With DFT-r2SCAN, we obtain for Sr2InAlO5 (Cmc21) an elastic shear modulus of 44.3 GPa, a Young's modulus of 113 GPa, a Poisson's ratio σ of 0.27, a volumetric mass density of 5.31 g/cm3, a bulk modulus (K) of 77.2 GPa and a universal anisotropy index A^U of 3.4.

With DFT (LDA), we obtain for a Li₄SrAs₂(112̄0) slab (R3̄m) (4.4 Å thick) a surface ionization energy of 3.10 eV.

With DFT-r2SCAN, we obtain for Sc2IrCu (P4/mmm) an interband imaginary permittivity ε″ at 3 eV of 7.5 and an interband imaginary permittivity ε″ at 5 eV of 14.

With r2SCAN+rVV10 with HSE06 band edges, we obtain for interstitial H in LiBaAs (P-6m2) (in the growth that favours it most) a formation energy in the +1 charge state with the Fermi level at the valence band maximum of 0.45 eV and a formation energy in the -1 charge state with the Fermi level at the valence band maximum of 0.88 eV.

With r2SCAN+rVV10, we obtain for a film of cubic Fe(100) on tetragonal YSi₂(001) an ideal work of separation of 4.21 J m⁻², a smallest cross-interface atomic separation of 2.34 Å and a Φ(Fe) − Φ(YSi₂) of -0.58 eV.

With HSE03, we obtain for Mg₃ZnCd₂Cl₆ (C2/m) (remark: doubtful: it includes the strain energy of another functional's geometry) a mixing enthalpy with respect to R3̄m MgCdCl₂ and R3̄m MgZnCl₂ of -0.957 meV atom⁻¹.

With HSE12s, we obtain for a PdAg₂GaF₆(110) slab (P1̄) (6.5 Å thick) (remark: doubtful: it includes the strain energy of another functional's geometry) a γ_surf of 0.31 J m⁻².

With r2SCAN+rVV10 with HSE06 band edges, we obtain for a sulfur interstitial in Sr₃Te₂S (I4/mmm) (at the chemical potential limit most favorable to the defect) (remark: further charges may be stable) a formation energy in the -1 charge state with the Fermi level at the valence band maximum of 3.11 eV and a formation energy in the -2 charge state with the Fermi level at the valence band maximum of 4.88 eV.